DD-r²SCANH with spin-orbit coupling gives Cd5S4Se (#119) a computed E_g of 2.33 eV.
r²SCAN predicts that AgAl4GaS8 (#111) has an electron effective mass of 0.73 mₑ.
HSE gives ClF6IRb2 (#1) a computed E_g of 4.67 eV.
r²SCAN predicts that holmium hydride oxide (#216) (remark: 4f levels left out) has a ΔE_hull of 0.0 meV/atom and a volumetric mass density of 8.44 g/cm^3.